Calculated properties

compound, space group, case, functional, remark, result
intermetallic Sc3Ti4, No. 176, -, DFT-r2SCAN, "metallic, and in good metals electrons carry most of the heat", ratio of bulk to shear moduli (K/G) 2.08; longitudinal sound velocity 5.67 km/s; speed of sound (transverse waves) 3.07 km/s; average elastic wave velocity vm 3.42 km/s; Debye temp. 374 K; theoretical minimum κL 0.88 W m-1 K-1
intermetallic HfNbAl2, No. 123, -, DFT-r2SCAN, -, "optical dielectric constant (real part, 633 nm) -5.0; imaginary part of the dielectric function at 633 nm 14"
nickel cobalt sulfide (NiCo8S8), No. 225, -, DFT-r2SCAN, -, interband ε2 at 0.5 eV 49; interband ε2 at 0.75 eV 50; interband ε2 at 1 eV 47; interband ε2 at 1.25 eV 35; interband ε2 at 1.5 eV 26; interband ε2 at 2 eV 24
Fd-3m LaMg2 (100)/Pm-3m ScPd3 (100) interface, -, -, r²SCAN+rVV10, -, interface separation energy 3.26 J m-2; closest atomic contact across the interface 2.62 Å; interfacial contact potential -1.77 eV
TiK2HF7, No. 11, conduction-band electrons, HSE06 with spin–orbit coupling, "The electrons are so heavy that they may hop rather than move in bands, which the calculation assumes", Seebeck coefficient at room temperature and a carrier concentration of 1e+18 cm⁻³ -902 μV K⁻¹; Seebeck coefficient at room temperature and a carrier concentration of 1e+19 cm⁻³ -704 μV K⁻¹; Seebeck coefficient at room temperature and a carrier concentration of 1e+20 cm⁻³ -506 μV K⁻¹; Seebeck coefficient at room temperature and a carrier concentration of 1e+21 cm⁻³ -307 μV K⁻¹
scandium tin telluride (Sc5SnTe5), No. 12, -, r²SCAN+rVV10, -, total magnetic moment per atom 0.00 μ_B/atom
hafnium aluminum germanide (Hf2AlGe3), No. 38, -, DFT-r2SCAN, -, modulus of rigidity 83.2 GPa; Young's modulus 203 GPa; Poisson's ratio 0.22; ρ_calc 9.44 g cm⁻³; bulk modulus B 119 GPa; A^U 0.36
LaCu4Zn8, I4/mmm, -, DFT-r2SCAN, -, modulus of rigidity 31 GPa; Young's modulus 84 GPa
BaCu4VO(PO4)4, P4212, -, r²SCAN+U, -, average Bader charge of Ba 1.74 e; average Bader charge of Cu 1.29 e; average Bader charge of V 2.21 e; average Bader charge of P 3.88 e; average Bader charge of O -1.45 e
zinc iron aluminum oxide (Zn2FeAl3O8), No. 166, "(01-15) face, top layer a half layer of Al, then 2 O, from the bulk band edges", r²SCAN+U, -, E_vac − E_CBM 4.03 eV
intermetallic Pd5Cu2Au4, No. 12, -, DFT-r2SCAN, -, DOS at the Fermi level (SOC included) 0.49 per eV per atom
ZnTiTeO6, P-31c, at 600 K, DFT-r2SCAN, -, cutoff frequency for 50% of the phonon heat transport 76 cm^-1; cutoff frequency for 90% of the phonon heat transport 366 cm^-1
palladium aluminum antimonide (Pd12Al3Sb), No. 123, -, DFT-r2SCAN, -, average volume of palladium atoms by Bader partitioning 16.7 Å^3; average volume of aluminum atoms by Bader partitioning 7.4 Å^3; average volume of antimony atoms by Bader partitioning 16.7 Å^3
calcium selenate, No. 88, T = 300 K, DFT-r2SCAN, -, cubic force at classical thermal amplitudes (% of harmonic) 15; four-phonon share of heat-carrying phonon scattering in per cent 5; percent of lattice heat conduction due to interband phonon tunneling 7
4H-germanium, -, -, GW (G₀W₀@HSE06), -, calculated energy gap 0.71 eV
intermetallic Co7Ir3, No. 38, -, DFT-r2SCAN, -, modulus of rigidity 111 GPa; Young's modulus 284 GPa; Poisson's ratio 0.28; ρ_calc 13.6 g cm⁻³; bulk modulus B 214 GPa; A^U 1.1